Computed values

1. blue gold (AuIn2), (111) biaxial strain, ε = +2%: WC+SOC density of states N(E) averaged over approximately E_F ± 0.2 eV 0.355 states/eV per atom, average band velocity magnitude at E_F 10.92 10⁵ m/s